| Crystal | Symmetry | Theory | Result |
|---|---|---|---|
| NbAlN₂ | P3m1 | r²SCAN | volume of the unit cell 47.89 Å³; number of atoms in the cell 4 |
| PNbO4 | Cmcm | B3LYP | unit cell volume 410.0 Å³; number of formula units Z 4 |
| LaIn3 | I4/mmm | mBEEF | unit cell volume (8 atoms) 219.7 Å³; volume per atom 27.47 Å³ |
| VRh₂Pt | Ama2 | PET-OMat-S (machine-learned potential) | unit cell volume (Z = 4) 225.6 Å³; volume per atom 14.10 Å³ |